We ran DFT-r2SCAN on CaAgSi (space group P-6m2) and found that its formation energy per atom is -0.42 eV/atom.

We ran r²SCAN+rVV10 on C$_{30}$H$_{30}$O$_4$ (space group P-1) and found that its formation energy per atom is -0.14 eV/atom.

When La$_6$As$_4$P (space group Cmcm) is calculated with r²SCAN+rVV10, the formation energy per atom is -1.62 eV/atom.

We ran r²SCAN+rVV10 on Sc2Au3P4 (space group R-3m) and found that its formation energy per atom is -0.56 eV/atom.

We ran DFT-PBEsol on ordered Ge$_{0.5}$Si$_2$Sn$_{0.5}$C$_2$ (space group I-4) and found that its formation energy per atom is 0.16 eV/atom.

When trigonal SbI$_3$ is calculated with DFT-r2SCAN, the formation energy per atom is -0.39 eV/atom. As measured, it has a formation enthalpy of -100.4 kJ/mol (hexagonal, 298 K).

When InSc$_5$N$_5$ (space group P4/mmm) is calculated with DFT-r2SCAN, the formation energy per atom is -1.86 eV/atom.

When InBi$_2$Te$_3$SeCl (space group Cm) is calculated with MS-PBEl (remark: doubtful: it includes the strain energy of another functional's geometry), the formation energy per atom is -0.32 eV/atom.

We ran DFT-r2SCAN on Gd2W3O12 (space group Pba2) and found that its formation energy per atom is -2.81 eV/atom. Measurements on Gd2W3O12 (C2/c) find a formation enthalpy of -4607 kJ/mol (298 K).

We ran r²SCAN+D4 on BaAl2S4 (space group Cccm) and found that its formation energy per atom is -1.80 eV/atom.

When RuCuGa2 (space group P4/mmm) is calculated with DFT-r2SCAN, the formation energy per atom is -0.23 eV/atom.

We ran TM on In$_8$Se$_3$ (space group R-3m) (remark: doubtful: it includes the strain energy of another functional's geometry) and found that its formation energy per atom is -0.19 eV/atom.